Mg7BeSe8 (P3m1) by DFT-PBEsol -> mean electron mass 0.19 m_e
Mg2Cu3S4Te (R3m), +3% uniaxial strain along [0001] by DFT (r2SCAN) -> lattice constant a 3.808 Å, lattice constant c 50.66 Å, density 3.876 g/cm³, mean distance to the nearest neighbour 2.356 Å, shortest distance from Te to its first shell of neighbours 2.757 Å, longest distance from Te to its first shell of neighbours 2.976 Å